Calculated properties

glassy ZnO-SnO<sub>2</sub>-In<sub>2</sub>O<sub>3</sub> (molar ratio 47.8:41.1:11.1) was studied in r²SCAN+rVV10 (remark: a learned potential made the glass), where its specific mass equals 6.39 g/cm^3.